First-principles data

Calculations on Ru3Rh in P-6m2 with DFT-r2SCAN yield a reflectance (450 nm) of 74 %, a reflectance (550 nm) of 73 %, a reflectance (633 nm) of 70 % and a reflectance (650 nm) of 69 %. With DFT-r2SCAN, we obtain for DyMn12 in I-4m2 a reflectance (450 nm) of 46 %, a reflectance (550 nm) of 46 %, a reflectance (633 nm) of 49 % and a reflectance (650 nm) of 50 %. With DFT-r2SCAN, we obtain for YCu6In6 in Immm a reflectance (450 nm) of 65 %, a reflectance (550 nm) of 63 %, a reflectance (633 nm) of 59 % and a reflectance (650 nm) of 58 %. Calculations on Zr4PS5 in C2/m with DFT-r2SCAN yield a reflectance (450 nm) of 28 %, a reflectance (550 nm) of 37 %, a reflectance (633 nm) of 35 % and a reflectance (650 nm) of 35 %. Calculations on Ba4La3YTe8 in R-3m with r2SCAN+rVV10 yield a reflectance (450 nm) of 21 %, a reflectance (550 nm) of 11 %, a reflectance (633 nm) of 9 % and a reflectance (650 nm) of 9 %. With r2SCAN+rVV10, we obtain for Ge5Te6 in C2/m a reflectance (450 nm) of 67 %, a reflectance (550 nm) of 66 %, a reflectance (633 nm) of 66 % and a reflectance (650 nm) of 66 %. Calculations on ScB4 in P4/mbm with DFT-r2SCAN yield a reflectance (450 nm) of 35 %, a reflectance (550 nm) of 42 %, a reflectance (633 nm) of 37 % and a reflectance (650 nm) of 38 %. Calculations on Pd7Ge2Te in I4/mmm with DFT-r2SCAN yield a reflectance (450 nm) of 49 %, a reflectance (550 nm) of 56 %, a reflectance (633 nm) of 57 % and a reflectance (650 nm) of 57 %. Calculations on TiS in P6_3/mmc with DFT-r2SCAN yield a reflectance (450 nm) of 51 %, a reflectance (550 nm) of 54 %, a reflectance (633 nm) of 56 % and a reflectance (650 nm) of 57 %. Calculations on Ca3Au2Ga7 in R-3m with DFT-r2SCAN yield a reflectance (450 nm) of 59 %, a reflectance (550 nm) of 67 %, a reflectance (633 nm) of 69 % and a reflectance (650 nm) of 68 %. With DFT-r2SCAN, we obtain for Sm3AlC in Pm-3m a reflectance (450 nm) of 58 %, a reflectance (550 nm) of 46 %, a reflectance (633 nm) of 49 % and a reflectance (650 nm) of 49 %.